We ran N12 on YCuOSe (P4/nmm, tetragonal) and found that its softest optical mode frequency at q = 0 (negative if unstable) is 59.61 1/cm, its mean electronic dielectric constant ε∞ is 7.886 and its orientationally averaged refractive index in the long-wavelength limit is 2.808.
We ran DFT-HSE06 on CaZnSn (F-43m) and found that its softest optical mode frequency at q = 0 (negative if unstable) is 151.3 1/cm.
When Nb₃Ru₄Cu (I4/mmm, tetragonal) is calculated with MACE-MPA-0 (machine-learned potential), the softest optical mode frequency at q = 0 (negative if unstable) is 98.73 1/cm.
We ran PET-MAD-S 1.6+D3(BJ) (machine-learned potential) on LiYI4 (C2/m) and found that its softest optical mode frequency at q = 0 (negative if unstable) is 48.03 1/cm.
We ran DFT-r2SCAN on Pb₂InO₃F (P4/nmm, tetragonal) and found that its softest optical mode frequency at q = 0 (negative if unstable) is -134.4 1/cm.
We ran DFT-PBEsol on Cs₂HfF₆ (P3̄m1, trigonal) and found that its softest optical mode frequency at q = 0 (negative if unstable) is 51.16 1/cm, its mean electronic dielectric constant ε∞ is 2.354, its orientationally averaged refractive index in the long-wavelength limit is 1.534 and its birefringence n∥ − n⊥ relative to the optic axis is -0.026.
When K₄SeSO₆ (P3m1, trigonal) (-1% biaxial strain in the (0001) plane) is calculated with DFT-PBEsol, the softest optical mode frequency at q = 0 (negative if unstable) is -72.96 1/cm, the mean electronic dielectric constant ε∞ is 2.607, the orientationally averaged refractive index in the long-wavelength limit is 1.615 and the birefringence n∥ − n⊥ relative to the optic axis is -0.045.
We ran DFT-HSE06 on RbLi2YCl6 (R-3) (+3.6% shear strain between [0001] and [1-100]) and found that its softest optical mode frequency at q = 0 (negative if unstable) is 40.22 1/cm.
When Ca₂Rh₂Ag (Immm, orthorhombic) is calculated with DFT-HSE06, the softest optical mode frequency at q = 0 (negative if unstable) is 72.26 1/cm.
We ran r²SCAN+rVV10 on VSn₃S₅Se₃ (Pm, monoclinic) and found that its softest optical mode frequency at q = 0 (negative if unstable) is -140.6 1/cm.
When MgZrCu (P4/nmm, tetragonal) is calculated with DFT-HSE06, the softest optical mode frequency at q = 0 (negative if unstable) is 98.11 1/cm.
When Ba2TlIO6 (R-3) is calculated with DFT-r2SCAN, the softest optical mode frequency at q = 0 (negative if unstable) is 64.00 1/cm, the mean electronic dielectric constant ε∞ is 4.326, the orientationally averaged refractive index in the long-wavelength limit is 2.080 and the birefringence n∥ − n⊥ relative to the optic axis is -0.057.
We ran MACE-MPA-0 (machine-learned potential) on Pt5Al3 (Cmmm) and found that its softest optical mode frequency at q = 0 (negative if unstable) is 35.06 1/cm.
We ran DFT-r2SCAN on AlSnO₃ (P3̄1m, trigonal) and found that its softest optical mode frequency at q = 0 (negative if unstable) is 144.2 1/cm, its mean electronic dielectric constant ε∞ is 3.728, its orientationally averaged refractive index in the long-wavelength limit is 1.931 and its birefringence n∥ − n⊥ relative to the optic axis is 0.237.
We ran DFT-PBEsol on ordered Cd₀.₂₅Mg₀.₇₅S₀.₇₅Se₀.₂₅ (R3m, rhombohedral) and found that its softest optical mode frequency at q = 0 (negative if unstable) is 37.35 1/cm, its mean electronic dielectric constant ε∞ is 4.766, its orientationally averaged refractive index in the long-wavelength limit is 2.183 and its birefringence n∥ − n⊥ relative to the optic axis is -0.019.
We ran DFT-PBEsol on SrNbNO2 (P4mm) (+3% shear strain between [100] and [001]) and found that its softest optical mode frequency at q = 0 (negative if unstable) is 129.9 1/cm, its mean electronic dielectric constant ε∞ is 5.742 and its orientationally averaged refractive index in the long-wavelength limit is 2.396.
When FrBe₂BO₃F₂ (R32, rhombohedral) is calculated with DFT-r2SCAN, the softest optical mode frequency at q = 0 (negative if unstable) is 62.89 1/cm, the mean electronic dielectric constant ε∞ is 2.309, the orientationally averaged refractive index in the long-wavelength limit is 1.520 and the birefringence n∥ − n⊥ relative to the optic axis is -0.056.
When Mg4CuTl (I422) is calculated with PET-OMat-S (machine-learned potential), the softest optical mode frequency at q = 0 (negative if unstable) is 73.05 1/cm.
When ordered AlP₀.₇₅As₀.₂₅ (I4̄2m, tetragonal) (+1.2% uniaxial strain along [001]) is calculated with DFT-PBEsol, the softest optical mode frequency at q = 0 (negative if unstable) is 120.1 1/cm, the κl,avg (300 K) is 39.46 W m-1 K-1, the κL (⊥ c, 300 K) is 40.16 W m-1 K-1, the c-axis component of the lattice thermal conductivity tensor at room temperature is 38.07 W m-1 K-1 and the isotopically pure lattice thermal conductivity κ_pure at room temperature, averaged over x, y and z is 39.46 W m-1 K-1.
We ran DFT-r2SCAN on FeCuZn₆ (P4/mmm, tetragonal) (remark: not the ground state) and found that its softest optical mode frequency at q = 0 (negative if unstable) is 105.6 1/cm.
We ran PET-MAD-S 1.6 (machine-learned potential) on ordered Sn₀.₂₅Ge₀.₁₂₅Si₀.₆₂₅ (Pm, monoclinic) and found that its softest optical mode frequency at q = 0 (negative if unstable) is 57.98 1/cm.
We ran DFT-PBEsol on Ge₅C (P2₁, monoclinic) (+4.5% uniaxial strain along [010], other dimensions held) and found that its softest optical mode frequency at q = 0 (negative if unstable) is 43.41 1/cm.
When MgHfO₃ (R3̄, rhombohedral) (on the lattice of CdHfO3) is calculated with DFT-PBEsol, the softest optical mode frequency at q = 0 (negative if unstable) is 95.51 1/cm, the mean electronic dielectric constant ε∞ is 3.985, the orientationally averaged refractive index in the long-wavelength limit is 1.996 and the birefringence n∥ − n⊥ relative to the optic axis is -0.142.
When SrMg₂H₆ (P3̄1m, trigonal) (-2.25% biaxial strain in the (11-20) plane, other dimensions held) is calculated with DFT-HSE06, the softest optical mode frequency at q = 0 (negative if unstable) is 79.43 1/cm.
When TaPd2Al (P4/mmm) (+1% biaxial strain in the (001) plane) is calculated with DFT-r2SCAN, the softest optical mode frequency at q = 0 (negative if unstable) is 115.8 1/cm.
We ran MACE-MPA-0+D3(BJ) (machine-learned potential) on SnIBr2 (C2/m) and found that its softest optical mode frequency at q = 0 (negative if unstable) is 20.85 1/cm.
When ordered Zr₀.₅Ti₁.₅Mo₃Cr (R3m, rhombohedral) (on the lattice of Hf3ZrMo6Cr2) is calculated with MACE-MPA-0 (machine-learned potential), the softest optical mode frequency at q = 0 (negative if unstable) is 80.39 1/cm.
We ran DFT-r2SCAN on ordered CuGaSe₀.₅Te₁.₅ (C2, monoclinic) (-3.6% biaxial strain in the (001) plane) and found that its softest optical mode frequency at q = 0 (negative if unstable) is 57.78 1/cm.
When MgCu₂GeSeTe₃ (Cm, monoclinic) is calculated with DFT-r2SCAN, the softest optical mode frequency at q = 0 (negative if unstable) is 51.52 1/cm.
When SnSi4C5 (P3m1) is calculated with PET-MAD-S 1.6 (machine-learned potential), the softest optical mode frequency at q = 0 (negative if unstable) is 104.1 1/cm, the κl,avg (300 K) is 145.6 W m-1 K-1, the κL (⊥ c, 300 K) is 186.8 W m-1 K-1, the c-axis component of the lattice thermal conductivity tensor at room temperature is 63.15 W m-1 K-1 and the isotopically pure lattice thermal conductivity κ_pure at room temperature, averaged over x, y and z is 179.6 W m-1 K-1.
When MgB₂C₂ (Pnnm, orthorhombic) (+3.6% shear strain between [010] and [001]) is calculated with DFT-PBEsol, the softest optical mode frequency at q = 0 (negative if unstable) is 144.8 1/cm, the mean electronic dielectric constant ε∞ is 8.786 and the orientationally averaged refractive index in the long-wavelength limit is 2.964.
When MgYCuZn (F4̄3m, cubic) (on the lattice of MgScCuZn) is calculated with HISS, the softest optical mode frequency at q = 0 (negative if unstable) is 122.4 1/cm.